First-principles data

## PbDyAgCl$_{6}$ (#163)
r2SCAN+rVV10 results
volume of the unit cell (18 atoms): 502.2 Å³

## Bi2RuTiO6 (C2/m)
DFT-PBEsol results
unit cell volume (20 atoms): 245.6 Å³
volume per atom: 12.28 Å³